First-principles data

PBEsol+DMFT run on VTaNb [Imma] finished: γ = 11.664 mJ/(mol K²)
r2SCAN run on ZnRhFeV [F-43m] finished: E_above_hull = 116 meV atom⁻¹, E_coh per atom = 4.29 eV/atom, DOS(EF) = 0.52 per eV per atom, bare electronic specific heat coefficient γ = 4.88 mJ/(mol K²), ρ_calc = 8.93 g/cm^3
r2SCAN run on CuFe8Zr3 [R3m] finished: E_above_hull = 73 meV atom⁻¹, E_coh per atom = 4.94 eV/atom, DOS(EF) = 0.70 per eV per atom, bare electronic specific heat coefficient γ = 19.8 mJ/(mol K²), ρ_calc = 7.64 g/cm^3
r2SCAN run on ordered Ba0.05Ca0.95 [P4/mmm] finished: E_above_hull = 9 meV atom⁻¹, E_coh per atom = 2.07 eV/atom, DOS(EF) = 1.26 per eV per atom, bare electronic specific heat coefficient γ = 2.98 mJ/(mol K²), ρ_calc = 1.69 g/cm^3
r2SCAN run on quadruple perovskite Ru4Cu3LaO12 finished: Cv (T = 50 K) = 44 J/(mol K), Cv (T = 100 K) = 152 J/(mol K), Cv (T = 200 K) = 310 J/(mol K), Cv (T = 298 K) = 390 J/(mol K), Cv (T = 600 K) = 466 J/(mol K), Cv (T = 1000 K) = 486 J/(mol K)
PBEsol+DMFT run on PtNi4Al5 [P4/m] finished: γ = 10.33 mJ/(mol K²)
r2SCAN run on Fe3Rh4Cu [R-3m] finished: E_above_hull = 0.0 meV atom⁻¹, E_coh per atom = 5.16 eV/atom, DOS(EF) = 0.37 per eV per atom, bare electronic specific heat coefficient γ = 7.04 mJ/(mol K²), ρ_calc = 10.1 g/cm^3
r2SCAN run on CoFePaH6 [P-6m2] finished: E_above_hull = 73 meV atom⁻¹, E_coh per atom = 3.51 eV/atom, DOS(EF) = 0.40 per eV per atom, bare electronic specific heat coefficient γ = 8.37 mJ/(mol K²), ρ_calc = 8.69 g/cm^3, ΔEf with SOC = -0.206 eV/atom